Calculated properties

formula; symmetry; theory; D(EF) [per eV per atom]
tetragonal Ag₃Sn; No. 139; r2SCAN; 0.30